Simulation summary

monoclinic PdPtNi$_2$SiGe (space group No. 11) / MACE-MPA-0 (machine-learned potential) / volume of the conventional unit cell (12 atoms) 161.7 Å³ / volume per atom 13.47 Å³
cubic Rb$_2$LiCoF$_6$ (space group No. 225) / DFT (r2SCAN) / volume of the conventional unit cell (Z = 4) 544.8 Å³
Y4GeS3 (space group R-3m) / r2SCAN+rVV10 / volume of the conventional unit cell (hexagonal axes) 531.4 Å³ / number of atoms in the cell 24
tetragonal La$_2$InGa$_2$ (space group No. 127) / DFT (r2SCAN) / volume of the conventional unit cell 265.2 Å³ / number of atoms in the cell 10 / volume per atom 26.52 Å³
monoclinic BaLaF$_5$ (space group No. 15) / DFT (PBEsol) / volume of the conventional unit cell (28 atoms) 452.9 Å³
rhombohedral CsLuS$_2$ (space group No. 166) / r2SCAN+rVV10 / volume of the conventional unit cell (hexagonal axes) 327.5 Å³ / number of atoms in the cell 12
hexagonal yttrium oxide (space group No. 164) / DFT (r2SCAN) / volume of the conventional unit cell (Z = 1) 67.65 Å³ / volume per atom 13.53 Å³
monoclinic Ti$_4$NbN$_5$ (space group No. 12) / DFT (r2SCAN) / volume of the conventional unit cell (20 atoms) 194.6 Å³ / volume per atom 9.730 Å³
monoclinic PNO$_2$Br$_6$ (space group No. 12) / rVV10 / volume of the conventional unit cell (Z = 2) 497.2 Å³
rhombohedral PbSnSe$_2$ (space group No. 160) / DFT (PBEsol) / volume of the conventional unit cell (hexagonal axes, 12 atoms) 334.5 Å³
rhombohedral perovskite mercury titanate (space group No. 161) / r2SCANh / volume of the conventional unit cell (hexagonal axes, Z = 6) 342.3 Å³
tetragonal BaMgPt (space group No. 129) / DFT (r2SCAN) / volume of the conventional unit cell (6 atoms) 163.1 Å³